Simulation summary

* C$_{12}$H$_{16}$Cl$_3$N$_8$Rh (No. 2): r²SCAN+rVV10 conventional cell volume 852.8 Å³, number of formula units Z 2, volume per atom 10.66 Å³
* TiZnY$_2$O$_6$ (No. 59): r²SCAN+U unit cell volume 256.2 Å³, number of atoms in the cell 20
* Cd$_4$ZnBeS$_6$ (No. 8): r²SCAN+SOC cell volume 530.3 Å³, number of formula units Z 2
* Mo$_6$Ta (No. 69): PET-MAD-S 1.6 (machine-learned potential) conventional cell volume (Z = 4) 450.0 Å³
* ordered GaP$_{0.5}$As$_{0.5}$ (No. 156): r²SCAN unit cell volume 85.86 Å³, number of atoms in the cell 4
* Cd$_4$Mg$_3$S$_2$Se$_5$ (No. 160): PET-OMAD-S (machine-learned potential) cell volume (hexagonal axes) 1103 Å³, number of formula units Z 3
* Cu$_2$CSe$_3$ (No. 36): r²SCAN+rVV10 volume of the unit cell (Z = 4) 441.6 Å³
* SnGe$_5$Si$_2$ (No. 35): HISS+SOC volume of the conventional unit cell 369.2 Å³, number of formula units Z 2, volume per atom 23.08 Å³
* ScN (P-6m2): LDA unit cell volume (Z = 1) 22.25 Å³
* CaNbO4 (P21/c): HSE06 unit-cell volume (Z = 4) 302.2 Å³
* ZrAl$_2$SrO$_6$ (No. 155): r²SCAN conventional cell volume (hexagonal axes, Z = 3) 306.6 Å³
* HfZr3O8 (Cmmm): PBE conventional cell volume 312.4 Å³, number of formula units Z 2
* NiZr$_3$Hf$_3$Te$_2$ (No. 38): r²SCAN unit cell volume 374.9 Å³, number of formula units Z 2
* Ti$_3$S$_5$Se (No. 146): HSE06+D3(BJ) cell volume V (hexagonal axes) 494.4 Å³, number of atoms in the cell 27
* AuCuS$_4$ (No. 13): r²SCAN volume of the unit cell 228.6 Å³, number of atoms in the cell 12
* VPd8In2 (C2/m): r²SCAN unit cell volume 345.4 Å³, number of atoms in the cell 22, volume per atom 15.70 Å³
* CrTi₂SiC₄ (P3m1): PBEsol unit cell volume (Z = 1) 93.11 Å³
* Sn2HfSiO8 (Cmmm): PET-MAD-S 1.6+D3(BJ) (machine-learned potential) cell volume V (Z = 2) 262.7 Å³
* CaRbSbI$_6$ (No. 149): r²SCAN unit cell volume (9 atoms) 438.0 Å³, volume per atom 48.67 Å³
* LiCrMoO4 (C2221): r²SCAN+U cell volume 614.3 Å³, number of formula units Z 8, volume per atom 10.97 Å³
* SnHfSc (No. 129): r²SCAN unit cell volume (Z = 2) 139.7 Å³, volume per atom 23.29 Å³
* BiCa$_2$As (No. 123): r²SCAN+SOC unit cell volume (4 atoms) 108.8 Å³
* RuBaAs (No. 129): r²SCAN cell volume (Z = 2) 175.2 Å³
* RuTa$_4$ (No. 87): r²SCAN volume of the unit cell (10 atoms) 170.1 Å³